Within DFT-r2SCAN, fergusonite lanthanum orthoniobate is found to have a total magnetic moment per atom of 0.00 μ_B/atom.
hexagonal Fe3Nb2Si (space group P63/mmc, No. 194) was studied in DFT-r2SCAN, where its total magnetic moment per atom equals 0.00 μ_B/atom.
Within DFT-PBEsol, monoclinic In2Na2SeS3 (space group Cm, No. 8) is found to have a harmonic mean of the directional hole effective masses of 0.751 m_e, a Hill-averaged shear modulus G_H of 29.11 GPa, a modulus of elasticity (Hill average) of 72.76 GPa, a frequency of the highest optical mode at Γ in the computed cell of 270.9 cm⁻¹, an alloy formation enthalpy from the R-3m parent compounds NaInS2 and NaInSe2 of 6.510 meV per atom and a Poisson's ratio from the Hill-averaged bulk and shear moduli of 0.250.
trigonal HfSiC2 (space group P3m1, No. 156) (-0.8% equibiaxial strain in (0001)) was studied in DFT-PBEsol, where its elastic constant C33 equals 254.7 GPa, its elastic constant C44 equals 36.27 GPa, its ΔE vs. the undeformed cell equals 1.389 meV per atom, its mean in-plane normal stress in the tension-positive convention equals -1.975 GPa, its Poisson's ratio from the Hill-averaged bulk and shear moduli equals 0.349 and its v_L (polycrystal) equals 5.868 km s⁻¹.
orthorhombic NbK3S4 (space group Pnma, No. 62) was studied in r2SCAN+rVV10, where its total magnetic moment per atom equals 0.00 μ_B/atom.
rhombohedral Na4H4O (space group R3m, No. 160) was studied in rev-vdW-DF2, where its mass density equals 1.61 g/cm^3 and its decomposition energy ΔE_d (compound minus competing phases) equals 21 meV per atom.
Within r2SCAN+rVV10, orthorhombic OsSrH8 (space group Ccce, No. 68) is found to have a mass density of 5.18 g/cm^3, a decomposition energy ΔE_d (compound minus competing phases) of -41 meV per atom and a crystal binding energy relative to isolated atoms of 3.26 eV atom⁻¹.
3R-ScAgO2 (temperature: 300, grain: 20, mass of: Ag, mass: 23.0) was studied in Boltzmann equation in r2SCAN, with Ag's mass set to 23, where its relative coherence contribution to the lattice thermal conductivity at room temperature (BTE, r2SCAN, one element's mass changed) equals 1 %, its 4-phonon to total scattering rate ratio τ_4ph⁻¹/τ_tot⁻¹ for heat-carrying modes with one element's mass rescaled (phonon BTE, r2SCAN, 300 K) equals 19 %, its Λ_50 at room temperature (phonon BTE, r2SCAN, mass of one element changed) equals 125.1 nm and its direction-averaged κ_L (20 nm grains, 300 K, r²SCAN phonon BTE, one element's mass changed) equals 7.43 W m⁻¹ K⁻¹.